First-principles data

WTe2(001) on top of CuGaTe2(103) was studied in r2SCAN+rVV10, where its shortest distance across equals 2.60 Å and its interface dipole equals -0.17 eV.